CoMn3La2Ge4 (C222, No. 21) by GGA-PBEsol (remark: another spin order may be lower) => total magnetic moment 5.34 μB per formula unit
MoTa2 (I4/mmm, No. 139) by revTPSS => total magnetic moment 0.00 μB per formula unit
tetragonal TlSe (I4/mcm, No. 140) by GGA-PBE => total magnetic moment 0.00 μB per formula unit
SnZr2S6 (C2/m, No. 12) by r²SCAN+rVV10 => total magnetic moment 0.00 μB per formula unit
TiMn2O6 (P-31m, No. 162) by r²SCAN+U => total magnetic moment 0.00 μB per formula unit
Cd2TeO5 (Cmcm, No. 63) by HSE06 => total magnetic moment 0.00 μB per formula unit
CrSbS4 (C2/m, No. 12) by r²SCAN+rVV10 => total magnetic moment 0.00 μB per formula unit
Sc15Rb4S21 (Cm, No. 8) by r²SCAN => total magnetic moment 0.00 μB per formula unit